First-principles data

Task: estimate the r2SCAN result for monoclinic Er3 F1 O10 Si3 [P2_1/c].
Answer: F 2p orbital occupancy per atom 5.5 and occupied F 2p band center relative to the valence band maximum -3.77 eV

Task: estimate the r2SCAN+rVV10 result for monoclinic Cu2 Na1 P2 Rb3 [Pm].
Answer: Rb 4p orbital occupancy per atom 6.0, occupied Rb 4p band center relative to the valence band maximum -12.16 eV, Cu 3d orbital occupancy per atom 9.8, occupied Cu 3d band center relative to the valence band maximum -2.17 eV, P 3p orbital occupancy per atom 4.6 and occupied P 3p band center relative to the valence band maximum -1.69 eV

Task: estimate the r2SCAN+U+rVV10 result for monoclinic F6 Mn1 Sn2 [C2/c].
Answer: F 2p orbital occupancy per atom 5.7 and occupied F 2p band center relative to the valence band maximum -4.41 eV

Q: What does r2SCAN+U+rVV10 give for monoclinic Br6 Cs1 Sn1 Ti1 [C2]?
A: The Sn 5p orbital occupancy per atom is 1.5, the Br 4p orbital occupancy per atom is 5.5 and the occupied Br 4p band center relative to the valence band maximum is -2.44 eV.